Task: estimate the DFT-PBEsol result for rhombohedral TaRbI₆ [R-3m] (remark: doubtful: it relaxed to a cell whose proportions differ from the given one's by over 8%).
Answer: formation energy per atom -0.9 eV per atom

Q: What does WC give for rhombohedral ReB₃ [R-3m]?
A: The formation energy per atom is -0.1 eV per atom.